Simulation summary

crystal & symmetry & functional & result \\
\hline
CdP2 & Pna21 & r²SCAN & volume of the unit cell 280.1 Å³; number of atoms in the cell 12 \\
Ni$_{3}$Co$_{3}$Fe$_{2}$ & #115 & GGA-PBEsol & volume of the unit cell 85.28 Å³; number of atoms in the cell 8 \\
β-oxalic acid (C$_{2}$H$_{2}$O$_{4}$) & - & r²SCAN+D4 & volume of the unit cell (Z = 2) 146.7 Å³ \\
Al$_{3}$LaS$_{6}$ & #146 & r²SCAN & volume of the unit cell (hexagonal axes, Z = 3) 672.9 Å³ \\